## Fe2YP2 [I4/mmm, no. 139]
r2SCAN meta-GGA results
free-carrier plasma frequency: 3.17 eV
vF,rms: 3.90 ×10⁵ m/s
figure of merit ρ0λ: 19.9 ×10⁻¹⁶ Ω m²
minimum plasma energy ħω_p: 2.73 eV
maximum plasma frequency: 3.37 eV
ρλ along the most favorable axis: 17.3 ×10⁻¹⁶ Ω m²

## IrRh2Sc3 [P-3m1, no. 164]
r2SCAN meta-GGA results
free-carrier plasma frequency: 3.95 eV
vF,rms: 5.80 ×10⁵ m/s
figure of merit ρ0λ: 19.6 ×10⁻¹⁶ Ω m²
minimum plasma energy ħω_p: 3.93 eV
maximum plasma frequency: 3.96 eV
ρλ along the most favorable axis: 19.5 ×10⁻¹⁶ Ω m²

## InZn3Sr2Ge4 [P-4m2, no. 115]
r2SCAN meta-GGA results
free-carrier plasma frequency: 4.96 eV
vF,rms: 10.6 ×10⁵ m/s
figure of merit ρ0λ: 24.1 ×10⁻¹⁶ Ω m²
minimum plasma energy ħω_p: 0.93 eV
maximum plasma frequency: 6.03 eV
ρλ along the most favorable axis: 16.4 ×10⁻¹⁶ Ω m²

## RhCa4 [Cmce, no. 64]
r²SCAN+rVV10 results
free-carrier plasma frequency: 3.15 eV
vF,rms: 4.70 ×10⁵ m/s
figure of merit ρ0λ: 24.2 ×10⁻¹⁶ Ω m²
minimum plasma energy ħω_p: 3.03 eV
maximum plasma frequency: 3.24 eV
ρλ along the most favorable axis: 23.2 ×10⁻¹⁶ Ω m²